At the PBE0 level, a C–Sn defect pair (CO–SnIn) in bixbyite In$_{2}$O$_{3}$ shows a metastable transition level above valence band (+2/+1) of 2.72 eV and a metastable transition level above valence band (+1/0) of 2.69 eV.
According to hybrid DFT (HSE06), a N-for-O substitution (NO) in cubic Sc$_{2}$O$_{3}$ (Ia$\bar{3}$, #206) has a metastable transition level above valence band (+4/+3) of 1.45 eV, a metastable transition level below conduction band (+4/+3) of 4.25 eV, a metastable transition level above valence band (+3/+2) of 1.15 eV, a metastable transition level below conduction band (+3/+2) of 4.54 eV, a metastable transition level above valence band (+2/+1) of 1.87 eV and a metastable transition level below conduction band (+2/+1) of 3.83 eV.
According to hybrid DFT (HSE06), an O–Sn defect pair (ON–SnGa) in GaN has a metastable transition level above valence band (+2/+1) of 2.53 eV, a metastable transition level below conduction band (+2/+1) of 0.67 eV, a metastable transition level above valence band (+1/0) of 2.36 eV and a metastable transition level below conduction band (+1/0) of 0.83 eV.
According to hybrid DFT (HSE06), Sr on Hf's site next to W on Hf's site in HfZrO4 (Pc) (an ordered alloy) has a metastable transition level above valence band (+1/0) of 0.78 eV, a metastable transition level below conduction band (+1/0) of 4.80 eV, a metastable transition level above valence band (-3/-4) of 5.22 eV and a metastable transition level below conduction band (-3/-4) of 0.37 eV.
At the DFT (r2SCAN) level, a Ti–O defect pair (Ti$_{\mathrm{Hf}}$–O$_{\mathrm{i}}$) in HfO$_{2}$ (Pca2$_{1}$, #29) shows a metastable transition level above valence band (+2/+1) of 0.14 eV, a metastable transition level above valence band (+1/0) of 0.27 eV, a metastable transition level above valence band (0/-1) of 2.03 eV, a metastable transition level above valence band (-1/-2) of 1.17 eV and a metastable transition level above valence band (-4/-5) of 5.11 eV.
At the hybrid DFT (HSE06) level, a F–La defect pair (FO–LaHf) in HfSiO$_{4}$ (I4$_{1}$/amd, #141) (remark: the host may rearrange around F_O–La_Hf(-2)) shows a metastable transition level above valence band (-1/-2) of 5.11 eV and a metastable transition level below conduction band (-1/-2) of 2.13 eV.
According to DFT (r2SCAN), a N–vacancy defect pair (NO–VO) in rutile SnO$_{2}$ (P4$_{2}$/mnm, #136) (remark: N_O–v_O(+6) may not be converged; the host may rearrange around N_O–v_O(+6)) has a metastable transition level above valence band (+6/+5) of -0.58 eV.
At the DFT (r2SCAN) level, a N–Zr defect pair (NO–ZrGa) in β-Ga$_{2}$O$_{3}$ (remark: N_O–Zr_Ga(+5) may not be converged; the host may rearrange around N_O–Zr_Ga(+5)) shows a metastable transition level above valence band (+5/+4) of -0.19 eV.